Calculated properties

With DFT-r2SCAN, we obtain for K2MgB4N4H20 (space group I41/a) a unit cell volume (Z = 4) of 1219 Å³.
Calculations on W3VS8 (space group Pmm2) with GFN1-xTB (tight binding) (remark: doubtful: it relaxed to a cell whose proportions differ from the given one's by over 8%) yield a unit cell volume of 198.2 Å³ and a number of formula units Z of 1.